Computed values

When USb$_2$ (space group P4/nmm, no. 129) is calculated with r2SCAN+rVV10, the occupation n_6d per U atom is 2.8, the occupation n_5f per U atom is 3.0, the uranium 5f band centre (filled states only, Fermi level at zero) is -0.76 eV, the occupation n_5s per Sb atom is 1.5, the antimony 5s band centre (filled states only, Fermi level at zero) is -9.13 eV and the occupation n_5p per Sb atom is 3.2.
We ran r2SCAN+rVV10 on HfO$_2$-La$_2$O$_3$ glass (molar ratio 91.3:8.7) (remark: a learned potential made the glass) and found that its mass density (ρ) is 8.850 g cm⁻³, its Young's modulus E is 140.373 GPa, its ⟨CN_cation⟩ is 6.507, its average bond length d$_{avg}$ is 2.178 Å and its formation energy is -3.754 eV per atom.